crystal  space group  system  functional  remark  result
BaMgO₂  Cmcm, no. 63  antisite Mg on the Ba sublattice, in the growth that favours it most  r²SCAN with HSE06 band edges  -  E_f(q = +2, EF = E_VBM) 2.30 eV; E_f(q = 0, EF = E_VBM) 2.03 eV; E_f(q = -2, EF = E_VBM) 12.24 eV
BaNdGaO₄  P2₁2₁2₁, no. 19  N atom occupying an O lattice site, site 4a at 0.16 0.75 0.47, in the growth that favours it most  r²SCAN with HSE06 band edges  -  E_f(q = +3, EF = E_VBM) -2.04 eV; E_f(q = +2, EF = E_VBM) -1.22 eV; E_f(q = 0, EF = E_VBM) 2.32 eV; E_f(q = -1, EF = E_VBM) 4.53 eV
2H-MoSeS  P63mc  interstitial H, in the growth that favours it most  r²SCAN+rVV10 with HSE06 band edges  -  E_f(q = +1, EF = E_VBM) 1.22 eV; E_f(q = 0, EF = E_VBM) 2.17 eV; E_f(q = -1, EF = E_VBM) 3.49 eV
lithium hexafluorotantalate  R-3, no. 148  H in an interstitial position, in the growth that favours it most  r²SCAN with HSE06 band edges  -  E_f(q = +1, EF = E_VBM) -3.98 eV; E_f(q = 0, EF = E_VBM) 3.26 eV; E_f(q = -1, EF = E_VBM) 9.21 eV
stannite Ag2CdGeSe4  I-42m  F on Se's site, in the growth that favours it most  r²SCAN+rVV10 with HSE06 band edges  further charges may be stable  E_f(q = +1, EF = E_VBM) 0.64 eV; E_f(q = -1, EF = E_VBM) 2.26 eV; E_f(q = -2, EF = E_VBM) 3.69 eV
zinc-blende Ge₀.₅Si₀.₅  F-43m, no. 216  La atom occupying a Ge lattice site, in the growth that favours it most  r²SCAN with HSE06 band edges  -  E_f(q = -1, EF = E_VBM) 4.98 eV; E_f(q = -2, EF = E_VBM) 6.51 eV
BeCdSn₂As₄  I-4, no. 82  antisite Sn on the Cd sublattice, in the growth that favours it most  r²SCAN+rVV10 with HSE06 band edges  further charges may be stable  E_f(q = +2, EF = E_VBM) -0.34 eV; E_f(q = +1, EF = E_VBM) 0.48 eV; E_f(q = 0, EF = E_VBM) 1.31 eV
ordered Cd₀.₇₅Zn₀.₂₅O  Pmn2₁, no. 31  native O interstitial, in the growth that favours it most  r²SCAN with HSE06 band edges  -  E_f(q = +1, EF = E_VBM) 1.83 eV; E_f(q = 0, EF = E_VBM) 2.61 eV; E_f(q = -1, EF = E_VBM) 4.08 eV; E_f(q = -2, EF = E_VBM) 5.77 eV